DFT results

According to r2SCAN+rVV10, FrHg3Cl7 (francium mercury chloride) (space group C2/m) has an electron effective mass along a direction 13° from [10−1] of 0.32 m0, a conduction-band effective mass along b of 0.61 m0 and an electron effective mass along a direction 2° from [101] of 0.84 m0.

At the r2SCAN meta-GGA level, Ba8Si (barium silicide) (space group I4/mmm) shows a bulk modulus B0 of 9 GPa.

At the r2SCAN+rVV10 with HSE06 band edges level, K on La's site in KLaS2 (space group R-3m) (in the growth that favours it most) shows a formation energy at the VBM for charge state 0 of 2.59 eV, a formation energy at the VBM for charge state -1 of 2.89 eV and a formation energy at the VBM for charge state -2 of 4.03 eV.

At the r2SCAN+rVV10 level, CsTlIn2I8 (cesium thallium indium iodide) (space group R-3) shows an EFG tensor eigenvalue Vzz for In of -1.31 ×10²¹ V/m², a (Vxx − Vyy)/Vzz at the In site of 0.00, a magnitude of CQ(In) of 24.4 MHz and a maximum indium nuclear quadrupole resonance (NQR) frequency of 4.07 MHz.